Computed values

At the r²SCAN+rVV10 level, Se₂Br₂ (Aea2, No. 41) shows a hole mass (along c) of 0.95 m_e, a hole mass (along a) of 1.4 m_e and a hole mass (along b) of 8.1 m_e.
According to DFT-HSE06, Mg₄HgPbSe₄Te₂ (Cm, No. 8) (under biaxial strain of +3% in the (010) plane) has a lattice constant a of 7.846 Å, a lattice constant b of 13.33 Å, a lattice constant c of 7.232 Å, a density of 4.726 g/cm³, a mean distance to the nearest neighbour of 2.673 Å and a shortest distance from Te to its first shell of neighbours of 2.775 Å.